DFT results

r2SCAN + SOC gives holes in Ag3TaTe2Se2 [Cmm2, orthorhombic] a Seebeck coefficient at 900 K (doping 1e+18 per cm³) of 618 μV/K, a Seebeck coefficient at 900 K (doping 1e+19 per cm³) of 423 μV/K, a Seebeck coefficient at 900 K (doping 1e+20 per cm³) of 245 μV/K and a Seebeck coefficient at 900 K (doping 1e+21 per cm³) of 116 μV/K.
DFT-r2SCAN gives the V-Pt compound VPt8 [I4/mmm, tetragonal] an interband ε2 (3 eV) of 14 and an interband ε2 (5 eV) of 5.4.
DFT-r2SCAN predicts that Co7Pt [P-6m2] has a volume of 11 Å³ per atom.
DFT (LDA) predicts that the Ta-W-Ir compound TaW3Ir2 [Cmmm, orthorhombic] has an energy of formation of -0.2 eV per atom.
DFT-r2SCAN gives the Mg-Zr-Ir compound MgZrIr2 [P4/mmm, tetragonal] a reflectance (450 nm) of 44 %, a reflectance (550 nm) of 55 %, a reflectance (633 nm) of 61 % and a reflectance (650 nm) of 61 %.
r2SCAN+rVV10 gives HgRuCl6 (mercury ruthenium chloride) [C2/m, monoclinic] a mean spins with what they induce (Ru) of 2 μB.
r2SCAN shifted to the HSE06 gap gives Na3NpO4(OH)2 [Fdd2, orthorhombic] a refractive index at 589 nm (along a) of 1.74, a refractive index at 589 nm (along b) of 1.80 and a refractive index at 589 nm (along c) of 1.86.
DFT-r2SCAN predicts that the Ca-Pt-Ga-Sn compound Ca2Pt4GaSn3 [P-4m2, tetragonal] has a volume of 21 Å³ per atom.
DFT-HSE06 gives LiHgGaS3 (lithium mercury gallium sulfide) [Cc, monoclinic] a volume of 22 Å³ per atom.
r2SCAN+U gives PbMnNpO5 (lead manganese neptunium oxide) [P-1, triclinic] a volume of 16 Å³ per atom.
DFT-r2SCAN gives Li2CrO4 [R-3] a distance to the next valence band of 0.00 eV.
DFT-r2SCAN predicts that the Mn-Co-Al compound MnCo3Al2 [P-3m1, trigonal] has a shear modulus of 117 GPa, a Young's modulus of 291 GPa, a Poisson ratio of 0.24, a density of 6.93 g/cm³, a hydrostatic bulk modulus of 189 GPa and a universal anisotropy index of 0.86.
r2SCAN shifted to the HSE06 gap predicts that Dy4Si3S12 [P2_1/c, monoclinic] (remark: 4f levels left out) has an onset of direct absorption at 1 per μm of 3.51 eV, a calculated onset above band gap of 0.22 eV, an onset of direct absorption at 10 per μm of 4.21 eV, a direct absorption at 589 nm of 0.00 per μm and an efficiency of an ideal solar cell 0.5 μm thick by direct absorption of 1.2 %.
r2SCAN+U predicts that NaLa2WO6 (sodium lanthanum tungsten oxide) [P2_1/c, monoclinic] has a sizes of spin moments (with spin-orbit coupling, W) of 0.41 μB.
DFT-r2SCAN predicts that L10 VIr [P4/mmm, tetragonal] has a largest atomic moment of 0.68 μB, a magnetisation of 0.00 T, a size of the spin polarisation at Fermi level of 0.00 % and a lead of parallel spins over the best other order of -14 meV per magnetic atom.
HSE12s gives V10CrMo [C2/m] (remark: doubtful: it relaxed to a cell whose proportions differ from the given one's by over 8%) a calculated band gap of 0.0 eV.